We ran r²SCAN on SnS₂O₆ [No. 205] and found that its unit cell volume (36 atoms) is 506.9 Å³.
We ran r²SCAN on NaSnAs [R3m] and found that its unit cell volume (hexagonal axes) is 247.4 Å³ and its number of formula units Z is 3.
When BeHg3S4 [I-42m] is calculated with PET-OMAD-S (machine-learned potential), the unit cell volume (Z = 2) is 348.6 Å³.
We ran SevenNet-l3i5 (machine-learned potential) on Sn3Si [R3m] and found that its unit cell volume (hexagonal axes) is 381.1 Å³ and its number of formula units Z is 3.
When VZr₃N₄ [No. 221] is calculated with r²SCAN (remark: not the ground state), the unit cell volume is 92.73 Å³ and the number of formula units Z is 1.
When Cd₃SnS₄ [No. 65] is calculated with SevenNet-l3i5 (machine-learned potential), the unit cell volume is 348.6 Å³ and the number of formula units Z is 2.
When Ni4AlO8 [P-1] is calculated with r2SCAN+U, the unit cell volume (13 atoms) is 129.2 Å³.
When ZrY₂O₅ [No. 62] is calculated with r²SCAN, the unit cell volume is 436.5 Å³ and the number of formula units Z is 4.
We ran GGA-PBEsol on CdCa₂Sb₂ [No. 36] and found that its unit cell volume (20 atoms) is 570.0 Å³ and its volume per atom is 28.50 Å³.
When Hg₃Tl₂S₄ [No. 156] is calculated with r2SCAN+rVV10, the unit cell volume is 240.7 Å³, the number of atoms in the cell is 9 and the volume per atom is 26.74 Å³.
We ran r²SCAN on RhCuAl6 [P-6m2] and found that its unit cell volume (Z = 1) is 121.4 Å³.
We ran r²SCAN on ordered Sn₀.₁₂₅Si₀.₃₇₅Ge₀.₅ [No. 215] and found that its unit cell volume is 183.7 Å³, its number of atoms in the cell is 8 and its volume per atom is 22.97 Å³.